{"compound": "orthorhombic RbGdMgSe3", "space_group": "Cmcm", "method": "r2SCAN+rVV10", "electron mass (along c) [m_e]": 9.7, "electron mass (along a) [m_e]": 16}
{"compound": "orthorhombic Cs2PtCl3F", "space_group": "Amm2", "method": "r2SCAN+rVV10", "electron mass (along b) [m_e]": 0.68, "electron mass (along c) [m_e]": 1.1, "electron mass (along a) [m_e]": 20}
{"compound": "triclinic C10H22PPt", "space_group": "P-1", "method": "r2SCAN+rVV10", "electron mass (along [110]) [m_e]": 2.7, "electron mass (at 14° from [1−11]) [m_e]": 19, "electron mass (at 18° from [011]) [m_e]": 46}
{"compound": "monoclinic Zn4O(AsO4)2", "space_group": "P21/c", "method": "DFT (r2SCAN)", "electron mass (at 12° from the normal to the bc plane) [m_e]": 0.31, "electron mass (across that direction) [m_e]": 0.32}
{"compound": "monoclinic KCrO3Cl", "space_group": "P21/c", "method": "DFT (r2SCAN)", "electron mass (along b) [m_e]": 7.5, "electron mass (at 17° from the normal to the ab plane) [m_e]": 17, "electron mass (at 17° from a) [m_e]": 20}
{"compound": "orthorhombic Ra2OCl2", "space_group": "Ibam", "method": "r2SCAN+rVV10", "electron mass (along b) [m_e]": 0.36, "electron mass (along c) [m_e]": 0.38, "electron mass (along a) [m_e]": 0.39}
{"compound": "Li2CrVO4", "space_group": "C2/m", "method": "r2SCAN+U", "electron mass (at 15° from c) [m_e]": 2.0, "electron mass (along b) [m_e]": 4.2, "electron mass (at 15° from the normal to the bc plane) [m_e]": 8.3}
{"compound": "monoclinic BaTiO3", "space_group": "C2/m", "measured": "BaTiO3 (P4mm): electron mass 6.5 m_e (n-type), electron mass 6.5 m_e", "method": "DFT (r2SCAN)", "electron mass (along b) [m_e]": 2.2, "electron mass (along c) [m_e]": 2.9, "electron mass (normal to the bc plane) [m_e]": 10}
{"compound": "tetragonal Zr3Ni4Bi2Sb2", "space_group": "I-42m", "method": "DFT (r2SCAN)", "electron mass (in the ab plane) [m_e]": 0.81, "electron mass (along c) [m_e]": 0.75}
{"compound": "rhombohedral AgZnF3", "space_group": "R-3c", "method": "DFT (r2SCAN)", "electron mass (in the ab plane) [m_e]": 0.42, "electron mass (along c) [m_e]": 0.46}
{"compound": "monoclinic Na2In2GeS6", "space_group": "Cc", "method": "r2SCAN+rVV10", "electron mass (at 3° from [101]) [m_e]": 0.46, "electron mass (at 4° from [10−1]) [m_e]": 0.55, "electron mass (along b) [m_e]": 0.56}
{"compound": "triclinic C9H16DyNaO9", "space_group": "P-1", "method": "r2SCAN+rVV10", "electron mass (at 17° from [110]) [m_e]": 2.5, "electron mass (at 16° from [1−10]) [m_e]": 4.3, "electron mass (at 2° from the normal to the ab plane) [m_e]": 49}